Calculated properties

r²SCAN+rVV10 predicts that Tl₂PoCl₆ (P2₁/c, No. 14) has a main component Vzz of the EFG tensor at Tl of 3.63 ×10²¹ V/m², a quadrupole asymmetry parameter for thallium of 0.62, a main component Vzz of the EFG tensor at Po of 0.74 ×10²¹ V/m² and a quadrupole asymmetry parameter for polonium of 0.99.